Cu₂BeSiS₄ (I4̄2m), P-for-Si substitution / DFT-HSE06 / triple acceptor level (3-/2-) above Ev 2.67 eV / triple acceptor level (3-/2-) below Ec 0.05 eV